DFT results

- Tl4V2O7 [P-3m1], electrons: r2SCAN with spin–orbit coupling (S²σ/τ)_max at room temperature 6.0 ×10¹⁰ W/(m K² s), (S²σ/τ)_max at T = 600 K 11 ×10¹⁰ W/(m K² s), (S²σ/τ)_max at T = 900 K 15 ×10¹⁰ W/(m K² s)